Simulation summary

compound & symmetry & theory & superconducting gap Δ [meV] & superconducting gap spread [%] & London penetration depth λ$_L$ [nm] & ξ [nm] & phonon-enhanced Sommerfeld coefficient [mJ/(K² mol of formula units)] & electronic density of states N(E$_F$) for both spin directions [per eV per atom] \\
\hline
hexagonal intermetallic Ba$_3$Al$_5$ & P6$_3$/mmc, No. 194 & r2SCAN & 0.96 & 91 & 110 & 40 & 19 & 0.52 \\
hexagonal zirconium aluminum carbide (Zr$_5$Al$_3$C) & P6$_3$/mcm, No. 193 & r2SCAN & 1.1 & 110 & 84 & 30 & 32 & 0.69 \\
BiPtSe & P213 & PBEsol+SOC & 0.14 & 48 & 73 & 420 & 5.4 & 0.50 \\
orthorhombic yttrium nickel germanide (YNiGe$_2$) & Cmcm, No. 63 & r2SCAN & 0.18 & 89 & 53 & 450 & 6.1 & 0.43 \\